Computed values

Task: estimate the r2SCAN meta-GGA result for ZrPtSi (space group F-43m, No. 216).
Answer: net magnetic moment 0.00 μB per atom

Q: What does HSE06 hybrid DFT give for PbHfO3 (space group P4mm)?
A: The net magnetic moment is 0.00 μB per atom.

Q: What does r2SCAN meta-GGA give for HgZn3 (space group Pnma)?
A: The net magnetic moment is 0.00 μB per atom.

Q: What does r2SCAN+rVV10 give for Ir<sub>3</sub>TeBr<sub>7</sub> (space group R3m, No. 160)?
A: The net magnetic moment is 0.00 μB per atom.

Task: estimate the r2SCAN meta-GGA result for Ca<sub>2</sub>HfZrSb<sub>2</sub> (space group P-4m2, No. 115).
Answer: net magnetic moment 0.00 μB per atom

Task: estimate the r2SCAN+rVV10 result for cesium stannate (space group Cmcm, No. 63).
Answer: net magnetic moment 0.00 μB per atom

Q: What does r2SCAN meta-GGA give for PdPt4InSi (space group P4/mmm)?
A: The net magnetic moment is 0.00 μB per atom.

Q: What does GGA-PBE give for AlB2-type MnB2 (space group P6/mmm)?
A: The net magnetic moment is 0.00 μB per atom.
Experiment gives MnB2 (P6/mmm) a saturation moment per atom of 0.19 μB (per Mn atom, corrected for Mn3B4 impurity).

Task: estimate the r2SCAN meta-GGA result for Ti<sub>2</sub>Pd<sub>3</sub> (space group Cmcm, No. 63).
Answer: net magnetic moment 0.00 μB per atom

Q: What does GGA-PBE give for Ni9P8 (space group Fm-3m)?
A: The net magnetic moment is 0.00 μB per atom.

Q: What does r2SCAN meta-GGA give for Ba<sub>4</sub>Sn<sub>3</sub>SiO<sub>12</sub> (space group Im-3m, No. 229)?
A: The net magnetic moment is 0.00 μB per atom.

Q: What does r2SCAN meta-GGA give for K<sub>3</sub>Fe<sub>4</sub>S<sub>6</sub> (space group Fmm2, No. 42)?
A: The net magnetic moment is 0.08 μB per atom.

Q: What does r2SCAN meta-GGA give for RbNi<sub>3</sub>Pt<sub>2</sub>Al<sub>4</sub> (space group R-3m, No. 166)?
A: The net magnetic moment is 0.00 μB per atom.

Q: What does HSE06 hybrid DFT give for molybdenum(VI) oxide (space group P6<sub>3</sub>, No. 173)?
A: The net magnetic moment is 0.00 μB per atom.

Q: What does r2SCAN meta-GGA give for Na<sub>2</sub>ZnH<sub>4</sub> (space group I-42d, No. 122)?
A: The net magnetic moment is 0.00 μB per atom.

Q: What does r2SCAN+rVV10 give for Pt<sub>2</sub>In<sub>3</sub> (space group P-3m1, No. 164)?
A: The net magnetic moment is 0.00 μB per atom.